Computed values

Ti5Sn (space group Cmmm) by DFT (r2SCAN) => C11 152 GPa, C12 76.8 GPa, C13 108 GPa, C22 187 GPa, C23 73.3 GPa, C33 149 GPa
CoSn-type NiIn, (0001)-oriented surface, Ni3In termination above 2 In by DFT (r2SCAN) => electron work function 4.6 eV
BaCuP (space group P-6m2) by DFT (r2SCAN) => C11 129 GPa, C12 36.6 GPa, C13 29.9 GPa, C33 121 GPa, C44 34.5 GPa
Sr4AuSb2 (space group R-3m) by r2SCAN+rVV10 => reflection dip wavelength λ_dip 580 nm, reflectance at the dip minimum 30 %
Ba4SrBi3O12 (space group Im-3m) by DFT (r2SCAN) => Ba 5d partial density of states at the Fermi level per eV per Ba atom 0.003, Sr 4d partial density of states at the Fermi level per eV per Sr atom 0.076, Bi 6s partial density of states at the Fermi level per eV per Bi atom 0.24, Bi 6p partial density of states at the Fermi level per eV per Bi atom 0.032, O 2p partial density of states at the Fermi level per eV per O atom 0.14
MgAg8Al2 (space group C2/m) by DFT (r2SCAN) => B_0 101 GPa
SrB2O4 (space group P2_1/c) by hybrid DFT (HSE06) => calculated VBM–CBM gap 8.2 eV
LiBeTiF7 (space group R3) by r2SCAN+U => volume per atom 15 A^3/atom